Simulation summary

* Fe2 Ge1 Pd6 (Fmmm): r2SCAN meta-GGA Fe 3d contribution to N(EF) in states per eV per Fe atom 0.65, Pd 4d contribution to N(EF) in states per eV per Pd atom 0.25, Ge 4s contribution to N(EF) in states per eV per Ge atom 0.061, Ge 4p contribution to N(EF) in states per eV per Ge atom 0.41
* AlAs0.25P0.75/AlAs0.5625P0.4375 on GaAs(001): HSE06 + spin-orbit coupling conduction band offset (AlAs0.5625P0.4375 relative to AlAs0.25P0.75) 0.140 eV, valence band offset (AlAs0.25P0.75 relative to AlAs0.5625P0.4375) -0.0966 eV, computed band gap of AlAs0.25P0.75 1.87 eV, computed band gap of AlAs0.5625P0.4375 1.91 eV